crystal	symmetry	case	theory	remark	net magnetization [Bohr magnetons per atom]
Y₅Co₂Al₂ intermetallic	Pbam	-	DFT-r2SCAN	-	0.00
TiSeS	P-3m1	-	r²SCAN+rVV10	-	0.00
Hf₄Fe intermetallic	I4/m	(100) surface, t_film = 7.7 Å	DFT-PBEsol	-	0.00
VRuAu₂ intermetallic	P4/mmm	-	DFT-r2SCAN	doubtful	0.27
MgSiAs₂	P4̄m2	-	DFT-r2SCAN	-	0.00
Cs₆VAs₄ (cesium vanadium arsenide)	P6₃mc	-	r²SCAN+rVV10	-	0.00
La₆AuZn intermetallic	I4/mmm	-	DFT-r2SCAN	-	0.00
Sr₄Cu₃Mn₂O₄S₄	Ibam	-	DFT-r2SCAN	-	0.00
Hf₂Se₃ (hafnium selenide)	C2/m	-	DFT-r2SCAN	-	0.00
Sn₁₂PoS₂₃	P1	-	HSE06+D3	-	0.00
Rb₃₁RaAcTi₇O₃₂	P1	-	r²SCANh	-	0.00
Ag₂Cu₃F₈ (silver copper fluoride)	C2/m	-	DFT-r2SCAN	-	0.23
Sr₂AgNpO₆ (strontium silver neptunium oxide)	C2/m	-	DFT-r2SCAN	-	0.00
Sr₃ZnN (strontium zinc nitride)	Pm3̄m	-	r²SCAN+rVV10	-	0.00
Pt₃ScO₆ (platinum scandium oxide)	Cmmm	-	DFT-r2SCAN	-	0.00
Al₂Si (aluminum silicide)	Immm	-	DFT-r2SCAN	-	0.00